Calculated properties

* LaIrZn [Pnma]: r2SCAN 5d-projected electron count per La site in the occupied bands 2.4, normalized first moment of the occupied La 5d projected density of states about EF -2.75 eV, 4f-projected electron count per La site in the occupied bands 0.2, normalized first moment of the occupied La 4f projected density of states about EF -1.89 eV, 5d-projected electron count per Ir site in the occupied bands 8.3, normalized first moment of the occupied Ir 5d projected density of states about EF -2.30 eV
* LaMn3O4 [Pm-3n, No. 223]: SevenNet-0 (machine-learned potential) isotropic aggregate VP 4.907 km s⁻¹, polycrystalline transverse sound velocity 2.635 km s⁻¹, Debye temperature derived from elastic moduli 366.2 K
* La3Ag2Zn2Si4 [Immm, No. 71]: r2SCAN (ρλ)_max (worst transport axis) 30.5 ×10⁻¹⁶ Ω m²
* HgTeS3 [P2_1/c, No. 14]: r2SCAN G 11 GPa, modulus of elasticity in tension 29 GPa
* Y4Al2O9 [P21/c], F on O's site, site 4e at 0.08 0.51 0.39, in the growth that favours it most: r²SCAN with HSE06 band edges formation energy with the Fermi level at midgap -1.19 eV
* ThCr2Si2-type SrCo2Si2 [I4/mmm]: PET-OMat-S (machine-learned potential) lowest optical phonon frequency at Γ (imaginary shown as negative) 150.0 1/cm
* SnHgS2 [P3m1]: SCAN average volume per atom 27.8 Å³/atom
* SrAg2SiS4 [I222, No. 23], Si-site vacancy, in the growth limit that most favours this defect: r²SCAN with HSE06 band edges E_f(q = +2, EF = E_VBM) 2.38 eV, E_f(q = +1, EF = E_VBM) 2.16 eV, E_f(q = 0, EF = E_VBM) 1.94 eV, E_f(q = -2, EF = E_VBM) 2.59 eV, E_f(q = -3, EF = E_VBM) 4.08 eV, E_f(q = -4, EF = E_VBM) 4.61 eV